Crystal & Symmetry & Case & Functional & Remark & Result \\
\hline
AgGaSe2 & R-3m, no. 166 & on the lattice of AgInSe2 & r2SCAN+D3(BJ) & - & density of states within about 0.2 eV of the Fermi level 0.225 states/eV per atom; mean Fermi velocity 3.927 10⁵ m/s \\
Ti3Mo2Zn(101) slab & P4/mmm, no. 123 & 6.0 Å film & HSE06 & doubtful: the average over energy may be far from the value at the Fermi level itself, and can even change the other way & density of states within about 0.2 eV of the Fermi level 0.819 states/eV per atom \\
NiRu & Pm-3m & on the lattice of NiFe & WC & - & density of states within about 0.2 eV of the Fermi level 1.011 states/eV per atom; mean Fermi velocity 4.656 10⁵ m/s; largest spin moment on one atom 0.000 μB \\
SrCaZnGa & Amm2 & - & SCAN & - & density of states within about 0.2 eV of the Fermi level 0.746 states/eV per atom; mean Fermi velocity 3.972 10⁵ m/s \\